r²SCAN predicts that SmCuS2 (P21/c) has an electrons per atom (filled shells, Sm 5d) of 1.9, an electrons per atom (filled shells, Cu 3d) of 9.7, a band centre from the valence band top (filled shells, Cu 3d) of -2.09 eV, an electrons per atom (filled shells, S 3p) of 4.8 and a band centre from the valence band top (filled shells, S 3p) of -3.30 eV.

r²SCAN+rVV10 gives CoBiO3 (Pnma) (face: (0 1 0)) a surface energy of the lowest termination of (010) of 0.70 J/m² and a work function of the lowest termination of (010) of 3.13 eV.

r²SCAN predicts that a neutral Ca-site vacancy in NiLaCa2Sr (P4/mmm) (simulation box of 30 atoms) has a density of states within about 0.4 eV of the Fermi level of 0.888 states/eV per atom.

r²SCAN+rVV10 shifted to the HSE06 gap gives PuSc2Cs3Te6 (C2/m) a refractive index at long wavelengths of 2.53, an electronic permittivity of 6.38, a refractive index at 589 nm of 2.79, a birefringence at long wavelengths of 0.189, a birefringence at 589 nm of 0.329 and an onset of direct absorption at 1 per μm of 2.01 eV.

r²SCAN predicts that Bi6MgO20As4 (P-1) has a shear modulus of 32.8 GPa, a Young's modulus of 82.3 GPa, a Poisson ratio of 0.26, a density of 7.10 g/cm³, a hydrostatic bulk modulus of 53.2 GPa and a universal anisotropy index of 2.0.

HSE06 predicts that GaInNSb (P3m1) (in the InAlNSb lattice) has a calculated band gap of 0.00 eV.

HSE06 gives a random solid solution of C0.933Sn0.067 (Fd-3m) (remark: Its mixing energy is beyond any such alloy's, so the calculation probably failed) a calculated band gap of 3.23 eV.

HSEsol gives the (10-11) facet of CrMgO3 (R-3) (d_slab = 8.2 Å) a net magnetic moment of 0.40 μB per atom.

r²SCAN+DMFT at 600 K with a fixed double counting predicts that L12 Co3V (double counting: fixed, bands: r2scan, kelvin: 600) has a magnetic ions' share of the states at the poorer edge of the gap by DMFT, taken as 0 if there is no gap or a wide band sets it of 0.00 %.

r²SCAN predicts that Zn2IrMn (Fm-3m) has a states at Fermi level with spin-orbit coupling of 0.26 per eV per atom and a cohesive energy with spin-orbit coupling of 3.45 eV/atom.

r²SCAN predicts that HfPtAu (P4/nmm) has a mean Bader basin volume (Hf) of 12.3 Å³, a mean Bader basin volume (Pt) of 20.5 Å³ and a mean Bader basin volume (Au) of 20.5 Å³.

r²SCAN with HSE06 band edges gives a Mg dopant on a Bi site in Bi2P4O13 (C2/c) (remark: further charges may be stable) a transition level above valence band (0/-1) of 1.40 eV and a transition level below conduction band (0/-1) of 4.94 eV.

PBEsol predicts that AlIn2GaN4 (Cmmm) (in the ScIn2AlN4 lattice) has a lowest optical phonon at the zone centre (negative if imaginary) of -198.9 cm⁻¹.

r²SCAN predicts that CrB-type NiPr (remark: metallic, and in good metals electrons carry most of the heat) has a bulk over shear modulus of 3.92, a longitudinal sound speed of 3.35 km/s, a transverse sound speed of 1.46 km/s, a mean sound speed of 1.65 km/s, a Debye temperature of 174 K and a minimum lattice thermal conductivity of 0.44 W/(m K).

r²SCAN+rVV10 gives IrLaBa (R-3m) an electrons per atom (filled shells, Ba 5p) of 5.9, a band centre from the Fermi level (filled shells, Ba 5p) of -13.84 eV, an electrons per atom (filled shells, La 5d) of 2.1, a band centre from the Fermi level (filled shells, La 5d) of -2.20 eV, an electrons per atom (filled shells, La 4f) of 0.2 and a band centre from the Fermi level (filled shells, La 4f) of -2.19 eV.

r²SCAN gives Sn3In5Nb4 (Amm2) a density of 7.39 g/cm³, a cohesive energy of 4.01 eV/atom and a states at Fermi level of 0.266 per eV per atom.